compound & space group & functional & result \\
\hline
SnSCNF & Pnma & r2SCAN+rVV10 & unit-cell volume 388.4 Å³; number of formula units Z 4; volume per atom 19.42 Å³ \\
delafossite copper indium oxide & R-3m & optPBE-vdW & unit-cell volume (hexagonal axes, Z = 3) 172.2 Å³ \\
Rh7Sn3 & C2/m & r2SCAN & unit-cell volume (20 atoms) 310.3 Å³ \\
SnZr2S3Se3 & P3m1 & r2SCAN+rVV10 & unit-cell volume 218.1 Å³; number of atoms in the cell 9; volume per atom 24.24 Å³ \\
MgCd2Se3 & P3m1 & LDA & unit-cell volume 159.1 Å³; number of formula units Z 1 \\
Zn3MgY2 & P-3m1 & r2SCAN & unit-cell volume 248.9 Å³; number of formula units Z 2; volume per atom 20.74 Å³ \\
PtMnO4 & C2/m & rev-vdW-DF2 & unit-cell volume 135.2 Å³; number of formula units Z 2 \\
LaMn4Al8 & I4/mmm & PBE & unit-cell volume (26 atoms) 409.2 Å³ \\
MgAu2S2 & I-42d & r2SCAN & unit-cell volume 459.2 Å³; number of formula units Z 4 \\
Hf2S (dihafnium sulfide) & P63/mmc & PBE & unit-cell volume (6 atoms) 116.8 Å³ \\
ordered Sn0.25Si0.75 & C2 & GFN1-xTB (tight binding) & unit-cell volume (16 atoms) 327.7 Å³; volume per atom 20.48 Å³ \\
Co3CrTi4 & P4/mmm & r2SCAN & unit-cell volume (8 atoms) 108.5 Å³ \\
AlCuIr2 & P4mm & MS-B86bl & unit-cell volume (4 atoms) 52.60 Å³ \\
VMoNi12InGa & I4mm & PET-OMat-S (machine-learned potential) & unit-cell volume (Z = 2) 378.8 Å³; volume per atom 11.84 Å³ \\
SnAuYSe3 & Pnma & r2SCAN+rVV10 & unit-cell volume 630.5 Å³; number of atoms in the cell 24 \\
Ir2RhNi2 & Cmcm & r2SCAN+rVV10 & unit-cell volume (Z = 4) 251.0 Å³ \\
Sr2GdTaO6 & P21/c & r2SCAN & unit-cell volume (Z = 2) 286.8 Å³ \\
Hf5C4N & R-3m & PET-OMat-S (machine-learned potential) & unit-cell volume (hexagonal axes) 371.3 Å³; number of formula units Z 3 \\
SnCaTe2 & P4/mmm & vdW-DF-cx & unit-cell volume (Z = 1) 128.2 Å³; volume per atom 32.05 Å³ \\
KGeNbO5 & P21/c & r2SCAN & unit-cell volume 442.9 Å³; number of atoms in the cell 32 \\
YCo5 & P6/mmm & PBEsol & unit-cell volume (6 atoms) 78.63 Å³ \\
ordered Ge0.5Si0.5O2 & P2/c & r2SCAN & unit-cell volume (12 atoms) 100.4 Å³ \\
WVCa2O6 & P21/c & r2SCAN+U & unit-cell volume 233.2 Å³; number of formula units Z 2; volume per atom 11.66 Å³ \\
CoCa2O4 & P21/c & r2SCAN+U & unit-cell volume 365.4 Å³; number of atoms in the cell 28 \\